DFT results

Calculations on zircon-type hafnium silicate (uniaxial strain ∥ [001]: +1.5%) with PBEsol yield an energy relative to the unstrained cell of 2.781 meV/atom and a uniaxial stress, positive in tension of 5.681 GPa. Calculations on Ca₂AgSn [No. 123] with r2SCAN yield a colour CIELAB (L*) of 76, a colour CIELAB (a*) of 3, a colour CIELAB (b*) of 2 and a colour CIELAB (C*) of 4. With r2SCAN+U+rVV10, we obtain for TiSbO₂ [No. 36] a density of 5.54 g/cm³, an energy above competing phases of 47 meV/atom and a states at Fermi level of 0.11 per eV per atom. Calculations on La3Ge3Cl2 [C2/m] with r2SCAN+rVV10 yield a colour CIELAB (L*) of 67, a colour CIELAB (a*) of 0.00, a colour CIELAB (b*) of -2 and a colour CIELAB (C*) of 2. With r2SCAN, we obtain for V3S4 [C2/m] an elastic constant (C46) of 11.8 GPa. Calculations on Li₃Au₃Zn₂ [No. 71] with r2SCAN yield an electrons per atom (filled shells, Au 5d) of 9.8, a band centre from the Fermi level (filled shells, Au 5d) of -4.88 eV, an electrons per atom (filled shells, Zn 3d) of 10 and a band centre from the Fermi level (filled shells, Zn 3d) of -7.76 eV. Calculations on Ca₃Al₂N₄ [No. 52] (temperature: 600 K) with r2SCAN yield a lattice thermal conductivity within one 100 nm grain (a) of 2.1 W/(m K), a lattice thermal conductivity within one 100 nm grain (b) of 3.4 W/(m K) and a lattice thermal conductivity within one 100 nm grain (c) of 1.9 W/(m K). Calculations on Zr₆NiTe₂ [No. 189] with r2SCAN yield an elastic constant (C11) of 211 GPa, an elastic constant (C12) of 82.8 GPa, an elastic constant (C13) of 77.5 GPa, an elastic constant (C33) of 194 GPa and an elastic constant (C44) of 72.0 GPa. Experimentally, KZnF3 (Pm-3m) has a refractive index of 1.53 (at 589 nm). Calculations on perovskite KZnF3 [Pm-3m] (on the r2SCAN+D4 structure) with r2SCAN (remark: of the electrons alone, at long wavelengths) yield a refractive index of 1.51 and a birefringence of 0.000. With r2SCAN, we obtain for MgBe₂(PO₄)₂(001) [No. 15] a surface energy of 0.56 J/m². With Boltzmann equation in the hybrid HSE06, we obtain for CsTlCu₂O₂ [No. 59] (temperature: 300) a mean lattice thermal conductivity in HSE06 at 300 K of 0.50 W/(m K), a lattice thermal conductivity in its worst direction at 300 K by the Boltzmann equation in HSE06 of 0.30 W/(m K), a ratio of the best direction's lattice thermal conductivity to the worst's at 300 K by the Boltzmann equation in HSE06 of 2.00, a mean width of the phonons, as a share of their frequency, at 300 K by the Boltzmann equation in HSE06 of 7.34 % and a share of the lattice thermal conductivity that is tunnelling between modes at 300 K by the Boltzmann equation in HSE06 of 33.45 %. With r2SCAN, we obtain for Sr₃Pd₂Cu₄ [No. 12] an interband ε2 (0.5 eV) of 10, an interband ε2 (0.75 eV) of 9.4, an interband ε2 (1 eV) of 13, an interband ε2 (1.25 eV) of 12, an interband ε2 (1.5 eV) of 9.5 and an interband ε2 (2 eV) of 12. Calculations on Cu₂BeSiTe₄ [No. 7] with a fit to the RPA's screening (on r2SCAN's bands) yield an inverse range of the screening of 1.20 Å⁻¹. With r2SCAN+rVV10, we obtain for BaSr₃Pd [No. 65] a theoretical layer band gap of 0.00 eV. With r2SCAN, we obtain for Ca₈InN₄ [No. 87] a hydrostatic bulk modulus of 50.8 GPa. With a learned potential, on slabs that it relaxed and DFT didn't, we obtain for BaSr₄Zn₂HfN₆ [No. 129] a mean surface energy of the equilibrium shape, from slabs that a learned potential relaxed and DFT didn't of 0.77 J/m², a share of the equilibrium shape on its main form of face, from slabs that a learned potential relaxed and DFT didn't of 41 %, a flatness of the equilibrium shape, from slabs that a learned potential relaxed and DFT didn't of 1.45, an elongation of the equilibrium shape, from slabs that a learned potential relaxed and DFT didn't of 1 and a sphericity of the equilibrium shape, from slabs that a learned potential relaxed and DFT didn't of 0.85. With r2SCAN, we obtain for Ca₂TiPt₃Ge₄ [No. 115] a resistivity times mean free path along worst axis of 60.8 ×10⁻¹⁶ Ω m². Calculations on K₃Cu₂PdF₉ [No. 123] with r2SCAN+U yield an energy above hull of 21 meV/atom and a density of 4.15 g/cm³. With r2SCAN+rVV10, we obtain for Zn₂Al₂S₅ [No. 4] a net magnetic moment of 0.00 μB per atom. Calculations on TaCuZn [No. 107] with r2SCAN yield a wavelength (dip in reflectance) of 520 nm and a reflectance (dip in reflectance) of 40 %. Calculations on Cr migration by the interstitial mechanism in Si3N4 (β-phase, charge +2, unpaired electrons: 4) with RPA+ on r2SCAN's orbitals (remark: this method missed its lab check) yield a migration barrier (along [0 0 1]) of 0.38 eV. Calculations on Sc₃PdAl₃Si₂ [No. 189] with r2SCAN yield a colour CIELAB (L*) of 78, a colour CIELAB (a*) of -1, a colour CIELAB (b*) of 3 and a colour CIELAB (C*) of 3. Calculations on SrSi₇N₁₀ [No. 7] (temperature: 300 K) with r2SCAN yield a frequency below which heat is carried in 100 nm grains (50%) of 277 cm-1 and a frequency below which heat is carried in 100 nm grains (90%) of 556 cm-1. With r2SCAN+rVV10, we obtain for amorphous Ge21Te50Se29 (remark: a learned potential made the glass; this method failed its lab check; its conductivities tend to be low) a Allen-Feldman thermal conductivity (100 K) of 0.118 W/(m K), a Allen-Feldman thermal conductivity (150 K) of 0.123 W/(m K), a Allen-Feldman thermal conductivity (200 K) of 0.125 W/(m K), a Allen-Feldman thermal conductivity (250 K) of 0.126 W/(m K), a Allen-Feldman thermal conductivity (400 K) of 0.127 W/(m K) and a Allen-Feldman thermal conductivity (500 K) of 0.127 W/(m K). Calculations on Y3RuPt2In2Sn [Amm2] with r2SCAN yield a bulk modulus of 110 GPa. Calculations on WMnRuAl [No. 216] with r2SCAN yield an elastic constant (C11) of 465 GPa, an elastic constant (C12) of 175 GPa and an elastic constant (C44) of 147 GPa. With r2SCAN, we obtain for Ba₃SrSn₄O₁₂ [No. 47] an electron Frohlich coupling of 1.45, an electron polaron binding of 79 meV, an electron polaron mass of 0.27 m_e, a hole Frohlich coupling of 4.39, a hole polaron binding of 249 meV and a mean longitudinal polar phonon of 53 meV. Calculations on SnMoN [No. 129] with r2SCAN+rVV10 yield a density of 7.42 g/cm³, an energy above competing phases of 515 meV/atom, a cohesive energy of 4.65 eV/atom and a states at Fermi level of 0.47 per eV per atom. Calculations on Cd₅Se₄S [No. 119] with r2SCAN yield a density of 5.38 g/cm³, an energy above competing phases of 4 meV/atom and a cohesive energy of 2.61 eV/atom. Calculations on Bi₂MgTe₄ [No. 166] with r2SCAN and r2SCAN+rVV10 yield a highest polar longitudinal frequency of 237 cm-1. With r2SCAN, we obtain for NbCoPd [No. 63] a formation energy of -0.23 eV per atom. With r2SCAN, we obtain for the (100) surface of Au4Al [I4/m] (10.8 Å film) a mean distance to the nearest neighbour of 2.606 Å, a distance between the film's outermost nuclei of 10.22 Å and a shortest distance between two atoms of 2.516 Å.